Calculated properties

The (114) surface of CdIn2SnAs4 (I-4) was studied in r2SCAN+rVV10, where its surface formation energy equals 0.78 J/m^2.
Within r2SCAN+U, Tl2Ni2O7 (001) (#5) (treated as non-magnetic) is found to have a surface formation energy of 1.39 J/m^2.
HfRuSi (010) (#62) (6.1-Å-thick slab) was studied in HSEsol (remark: doubtful: it includes the strain energy of another functional's geometry), where its surface formation energy equals 2.95 J/m^2.
The (130) surface of Pd3Te2 (Cmcm) (ending in Pd over Te) was studied in r2SCAN meta-GGA, where its surface formation energy equals 0.53 J/m^2.
Cs2AgCuO4 (010) (#38) (13.0-Å-thick slab) was studied in r2SCAN+rVV10 (remark: doubtful: it includes the strain energy of another functional's geometry), where its surface formation energy equals 0.28 J/m^2.
Within DFT-LDA, Ba2HgPSb (010) (#11) (11.7-Å-thick slab) (remark: doubtful: it includes the strain energy of another functional's geometry) is found to have a surface formation energy of 0.71 J/m^2.
Ga4NP2As (010) (#8) (9.3-Å-thick slab) was studied in r2SCAN meta-GGA, where its surface formation energy equals 0.68 J/m^2.
Y6GaTe5 (010) (#12) (6.4-Å-thick slab) was studied in r2SCAN+D3(BJ)-ATM, where its surface formation energy equals 0.84 J/m^2.
Within r2SCAN meta-GGA, Cu2Sb-type manganese aluminum germanide (001) (#129) (terminated by Al over Ge) is found to have a surface formation energy of 1.27 J/m^2.
Within r2SCAN meta-GGA, yttrium digermanate (102) (#14) is found to have a surface formation energy of 0.99 J/m^2.
SrCo2Sn8 (010) (#66) (terminated by half a layer of Sn over 2 Sn and Sn) was studied in r2SCAN meta-GGA, where its surface formation energy equals 0.60 J/m^2.
WMo3 (110) (#225) (6.7-Å-thick slab) was studied in GGA-PBEsol, where its surface formation energy equals 3.34 J/m^2.